Ti3Ru4Zn (P4/mmm) by r2SCAN meta-GGA => perceptual lightness L* 80, colour parameter a* -2, b* -3, chroma (C*_ab) 3
Zn4Ni9Sr (I4/mcm) by r2SCAN meta-GGA => minimum Ni–Ni interatomic distance 2.38 Å, nearest-neighbour bond length d(Ni–Zn) 2.43 Å, nearest-neighbour bond length d(Sr–Zn) 3.28 Å
B2NAs (P-4m2), +0.8% uniaxial strain along [001] by optPBE-vdW => energy relative to the unstrained structure 0.720 meV/atom, longitudinal stress in uniaxial tension (+) or compression (−) 3.069 GPa
Hf3CeO8 (001) (P1) by r2SCAN meta-GGA => surface formation energy 1.36 J/m²
In7Ag5Sr (Imm2) by r2SCAN meta-GGA => bulk resistivity times mean free path along the axis where the product is largest 19.8 ×10⁻¹⁶ Ω m²
Sc6Mg2O (Fm-3m), at 3 GPa by r2SCAN meta-GGA => a-axis lattice constant 8.969 Å, mass density 3.078 g/cc, mean nearest-neighbor separation 2.422 Å, minimum first-shell coordination distance d_min of Mg 3.171 Å, first-shell Mg bond distance (max.) 3.171 Å, ΔV/V -4.141 %
ZnRh2Ta (I4/mmm) by BLYP => theoretical band-gap energy 0.00 eV
ScBi2Tl3S6 (C2/m) by r2SCAN+rVV10 => energy above the convex hull 4 meV/atom, cohesive energy of the solid 3.77 eV per atom, mass density 6.89 g/cc, energy of formation including the spin-orbit interaction -0.772 eV per atom